Calculated properties

r²SCAN+rVV10 with HSE06 band edges run on film of Pr(0001) on Ba2ZnO3(001) (remark: this method failed a lab check: a barrier's change between two metals on one substrate; 4f levels left out) finished: Schottky barrier to the conduction band = 0.23 eV, Schottky barrier to the valence band = 4.24 eV